Computed values

1. silicon: rev-vdW-DF2 conventional cell volume (8 atoms) 162.5 Å³
2. calcium orthotellurate in P2₁/c, monoclinic: HSE06+D3 conventional cell volume (20 atoms) 251.6 Å³
3. Mn2CoSi in Pnma: r²SCAN+rVV10 conventional cell volume (16 atoms) 189.9 Å³
4. AuCu3-type LuPt₃: PET-MAD-S 1.6 (machine-learned potential) conventional cell volume (4 atoms) 66.97 Å³
5. CuNCO in P2₁/m, monoclinic: rev-vdW-DF2 conventional cell volume (Z = 2) 109.9 Å³
6. In4Se3S in P3m1: PBE+D3(BJ) conventional cell volume 230.9 Å³, number of atoms in the cell 8
7. Si₂Ge₃ in R3m, rhombohedral: PET-OMAD-S (machine-learned potential) conventional cell volume (hexagonal axes) 645.6 Å³, number of formula units Z 6
8. In4Sn4BiSb3 in P-43m: PBEsol conventional cell volume 379.0 Å³, number of atoms in the cell 12
9. intermetallic MgMnCoPt in P4̄2m, tetragonal: HSE06 conventional cell volume (16 atoms) 243.1 Å³
10. ordered Sn₀.₈Ge₀.₁Si₀.₁ in I4̄, tetragonal: PET-OMAD-S (machine-learned potential) conventional cell volume 635.5 Å³, number of atoms in the cell 20
11. vanadium phosphide V₃P in Pm3̄n, cubic: optB88-vdW conventional cell volume (8 atoms) 98.97 Å³
12. C₁₃H₁₃NOS in Pc, monoclinic: r²SCAN+rVV10 conventional cell volume (Z = 2) 541.7 Å³
13. In₃B₅N₅P₃ in P3m1, trigonal: r²SCAN+D3(BJ) conventional cell volume (16 atoms) 194.0 Å³
14. hafnium copper germanide Hf₂CuGe in P4/mmm, tetragonal: PBEsol conventional cell volume 67.56 Å³, number of formula units Z 1
15. Ruddlesden–Popper Sr₃Ti₂O₇: PBEsol conventional cell volume 306.5 Å³, number of atoms in the cell 24
16. strontium vanadium oxide SrV₃O₇ in Pmmn, orthorhombic: r2SCAN conventional cell volume 297.7 Å³, number of atoms in the cell 22
17. chromium oxide Cr₃O₅ in Cmcm, orthorhombic: r2SCAN conventional cell volume 341.4 Å³, number of formula units Z 4, volume per atom 10.67 Å³
18. Y2BiO2 in I4/mmm: rev-vdW-DF2 conventional cell volume (Z = 2) 203.5 Å³
19. NaMg2PS in P3m1: r2SCAN conventional cell volume (5 atoms) 108.0 Å³
20. LaPtGe2Si in I4mm: HISS conventional cell volume 192.3 Å³, number of formula units Z 2, volume per atom 19.23 Å³
21. Ti2Cu7 in C2/m: MACE-MPA-0 (machine-learned potential) conventional cell volume (18 atoms) 237.3 Å³
22. GaScB2N4 in I-4m2: LDA (remark: doubtful: it relaxed to a cell whose proportions differ from the given one's by over 8%) conventional cell volume 142.7 Å³, number of formula units Z 2
23. ordered GaP₀.₅Sb₀.₅ in P3m1, trigonal: RPBE conventional cell volume (4 atoms) 106.4 Å³, volume per atom 26.59 Å³
24. bismuth nickel gallium oxide BiNi₂GaO₆ in R3, rhombohedral: PBEsol conventional cell volume (hexagonal axes) 313.4 Å³, number of atoms in the cell 30, volume per atom 10.45 Å³
25. NiAs-type AuSn: PBE conventional cell volume (4 atoms) 95.58 Å³
26. intermetallic CaAgBi in P6₃mc, hexagonal: r²SCAN+SOC conventional cell volume 159.6 Å³, number of formula units Z 2
27. yttrium copper tin sulfide YCuSnS₃ in Ama2, orthorhombic: r2SCAN conventional cell volume (Z = 4) 529.7 Å³
28. strontium rhodium oxide SrRh₂O₄ in I4₁, tetragonal: r2SCAN conventional cell volume 367.1 Å³, number of atoms in the cell 28
29. NiAuGe2 in P-3m1: r2SCAN conventional cell volume (Z = 1) 64.80 Å³
30. GeHg₂SnO₅ in P3m1, trigonal: PBE+D3(BJ) conventional cell volume (9 atoms) 133.5 Å³
31. LuPb2 in I4/mmm: r2SCAN conventional cell volume 167.6 Å³, number of formula units Z 2
32. calcium magnesium antimonide Ca₂MgSb₂ in P3̄m1, trigonal: r²SCAN+rVV10 conventional cell volume 151.5 Å³, number of atoms in the cell 5